Simulation summary

tetragonal ZnIn$_{2}$SnAs$_{4}$ (I-42m), T = 300 K by r²SCAN+rVV10 -> a-axis lattice thermal conductivity 17 W/mK, κ$_{L}$ along b 17 W/mK, lattice part of the thermal conductivity along c 17 W/mK
trigonal Co$_{3}$CuAl$_{2}$ (P3m1), at 6 gigapascals by PBEsol+SOC (remark: doubtful) -> density of states within about 0.2 eV of the Fermi energy 0.944 states/eV per atom, maximum local spin moment 1.125 Bohr magnetons, largest magnitude of the atomic orbital moment μ$_{L}$ 0.050 Bohr magnetons